Simulation summary

HoP<sub>5</sub> (P2<sub>1</sub>/m, no. 11), 600 K / DFT-r2SCAN / frequency below which heat is carried (50%) 51 cm-1 / frequency below which heat is carried (90%) 138 cm-1